{"formula": "Be₂HgZn₃S₆", "sg": "P3m1", "xc": "DFT (r2SCAN)", "cell volume V (12 atoms) [Å³]": 225.3}
{"formula": "Na₄Pd₃RhO₈", "sg": "C2/m", "xc": "DFT (r2SCAN)", "volume of the unit cell (32 atoms) [Å³]": 378.2}
{"formula": "half-Heusler LuNiSb", "xc": "DFT-PBE", "volume of the conventional unit cell (12 atoms) [Å³]": 247.6, "volume per atom [Å³]": 20.63}
{"formula": "Cd₃PbTe₄", "sg": "Pmm2", "xc": "DFT-PBEsol", "unit cell volume (8 atoms) [Å³]": 296.1}